Calculated properties

With r²SCAN+U+rVV10, we obtain for FeW2Cl10 (space group C2/c) a unit cell volume of 1263 Å³ and a number of atoms in the cell of 52.

Calculations on GaAlFeF₉ (space group P3m1) with PET-OMat-S (machine-learned potential) yield a cell volume of 163.5 Å³, a number of atoms in the cell of 12 and a volume per atom of 13.62 Å³.

Calculations on Sn₂Pb₂S₂TeSe (space group Pm) with GGA-PBEsol yield a unit cell volume of 216.0 Å³ and a number of formula units Z of 1.

With GGA-PBEsol, we obtain for YGeNO₂ (space group Imma) a unit cell volume of 214.5 Å³, a number of atoms in the cell of 20 and a volume per atom of 10.72 Å³.

Calculations on BeIrZr (space group P6̄2m) with r²SCAN yield a volume of the conventional unit cell of 129.8 Å³ and a number of formula units Z of 3.

Calculations on Ca2Ag6B (space group Fm-3m) with GGA-PBEsol yield a cell volume of 658.1 Å³ and a number of formula units Z of 4.

Calculations on Co₄ThCsGe₂P₂ (space group P4/mmm) with r²SCAN yield a unit cell volume (Z = 1) of 192.3 Å³.

With GGA-PBEsol, we obtain for MgIrLiZn (space group F222) a unit cell volume (Z = 4) of 224.3 Å³.

With LDA, we obtain for GeSiO₄ (space group F4̄3m) a conventional cell volume of 438.1 Å³, a number of atoms in the cell of 24 and a volume per atom of 18.25 Å³.

With r²SCAN+rVV10, we obtain for Ta10Se5S14 (space group R3) a volume of the unit cell (hexagonal axes) of 3412 Å³ and a number of atoms in the cell of 174.

Calculations on Ag₂Cu₂Rh (space group C2/m) with HSE12s yield a volume of the conventional unit cell of 147.0 Å³ and a number of formula units Z of 2.

Calculations on Pt₈SeS₇ (space group P1) with GFN1-xTB (tight binding) yield a conventional cell volume of 288.3 Å³ and a number of formula units Z of 1.

With SevenNet-0 (machine-learned potential), we obtain for PbCoTi₂ (space group F4̄3m) a unit cell volume (Z = 4) of 267.4 Å³.

Calculations on PdPt₂TiSi₄ (space group Pm) with r²SCAN yield a cell volume of 121.7 Å³ and a number of formula units Z of 1.

With r²SCAN, we obtain for Cd₅Bi₃O₁₂ (space group P6̄2m) a unit cell volume of 268.4 Å³ and a number of atoms in the cell of 20.

Calculations on Au₃CuPa₂ (space group Fmmm) with GGA-PBEsol yield a volume of the conventional unit cell of 918.7 Å³ and a number of atoms in the cell of 48.